Simulation summary

DFT (PBEsol) predicts that Bi substituting for Sn in Ca2SnTe3 (Immm) (11.1% Bi) (remark: doubtful: the k-mesh, or the interpolation on it, may be too coarse) has a length of lattice vector b of 6.328 Å and an average bond length at the dopant site (6 nearest neighbors) of 3.171 Å.